Calculated properties

When rhombohedral Cs3AuSe2 (R-3c) is calculated with HSE06, the total spin moment is 0.00 μB per formula unit. When ScMnRhPt (F-43m) is calculated with r2SCAN, the net moment is 4.89 μB/formula unit. We ran r²SCAN+rVV10 on CsRhTe2 (R-3m) and found that its net magnetisation per formula unit is 0.00 μ_B. When triclinic Ag4VFe3O8 (P1) is calculated with r2SCAN (remark: another spin order may be lower), the net moment per formula unit is 2.98 μB.